We ran DFT-r2SCAN on MnRuP [Pnma] and found that its V/N is 13.5 Å3/atom.

When InGa3N3As [R3m] is calculated with GFN1-xTB (tight binding) (remark: doubtful: it relaxed to a cell whose proportions differ from the given one's by over 8%), the stiffness matrix element C11 is 114.5 GPa, the stiffness matrix element C12 is 81.13 GPa, the stiffness matrix element C13 is 49.87 GPa, the stiffness matrix element C33 is 180.1 GPa and the stiffness matrix element C44 is -52.98 GPa.